Simulation summary

Crystal; Symmetry; Case; Method; Remark; Substitution energy [eV]
Sn3Pb5S4Se4; Pmm2; Al_Sn (site 3 of 3), 1 in 6; DFT (LDA); doubtful: it includes the strain energy of another functional's geometry; -0.17
Y2CaSe4; P2/m; Te_Se (5-fold site), 1 in 16; r²SCAN+rVV10; doubtful: it includes the strain energy of another functional's geometry; 1.00